First-principles data

Tb5Pd2In4 in Pbam | r2SCAN meta-GGA | In 5p orbital occupancy per atom: 2.3 | indium 5p band centre (filled states only, Fermi level at zero): -2.10 eV